First-principles data

With DFT-r2SCAN, we obtain for TiNiCu₂ (I4/mmm) a calculated density of 7.94 g cm⁻³, an energy relative to competing phases of 50 meV per atom, a cohesive energy (E_coh) of 4.46 eV atom⁻¹ and a density of states at the Fermi energy of 0.65 per eV per atom. With r2SCAN+rVV10, we obtain for CuGeSbTe (R3m) a calculated density of 5.98 g cm⁻³, an energy relative to competing phases of 41 meV per atom, a cohesive energy (E_coh) of 3.39 eV atom⁻¹ and a density of states at the Fermi energy of 0.17 per eV per atom. With DFT-r2SCAN, we obtain for Sc3AgO (I4/mcm) a calculated density of 5.09 g cm⁻³. With DFT-r2SCAN, we obtain for Ce₃Co₁₁B₄ (P6/mmm) a calculated density of 8.61 g cm⁻³. Calculations on a-Ge₀.₃₂Se₀.₆₃S₀.₀₅ with r2SCAN+rVV10 (remark: a learned potential made the glass) yield a mass density (ρ) of 4.038 g cm⁻³, a Young's modulus (Y) of 15.100 GPa, a mean coordination number ⟨r⟩ of 2.637, a mean nearest-neighbour bond distance of 2.369 Å and an energy of formation of -0.202 eV atom⁻¹. Calculations on BaCu₃ (R3̄m) with DFT-r2SCAN yield a calculated density of 6.382 g cm⁻³, a mean nearest-neighbour (NN) spacing of 2.619 Å, a cell length a of 4.238 Å and a mean radius of the first coordination shell around the copper site of 2.548 Å. Calculations on TiMoVO₆ (P3̄1c) with DFT-r2SCAN yield a calculated density of 5.204 g cm⁻³, a mean nearest-neighbour (NN) spacing of 1.966 Å, a cell length a of 4.931 Å, a lattice constant c of 8.811 Å and an average nearest-neighbor distance at the 6-coordinate V site of 1.963 Å. Calculations on V₂Mn₃CoGe₂ (R3m) with DFT-PBEsol yield a calculated density of 8.584 g cm⁻³, a mean nearest-neighbour (NN) spacing of 2.425 Å, a cell length a of 4.011 Å, a lattice constant c of 19.62 Å and an average nearest-neighbor distance at the 8-coordinate Ge site of 2.455 Å.